1. β-CuI [P6₃mc, No. 186], H in an interstitial position (Hᵢ): r2SCAN+rVV10, against HSE06's band edges energy of the defect's acceptor level (E_VBM = 0) 1.07 eV, energy separation between the deepest defect level and the nearest band edge 1.07 eV, H⁺ interstitial formation energy at the valence band edge 1.73 eV
2. S₄SnZn₂ [I4̄, No. 82], Li replacing Zn (LiZn): r2SCAN, against HSE06's band edges energy of the defect's acceptor level (E_VBM = 0) 0.53 eV, energy separation between the deepest defect level and the nearest band edge 0.53 eV, acceptor-related emission peak energy 1.47 eV, classical capture barrier 0.92 eV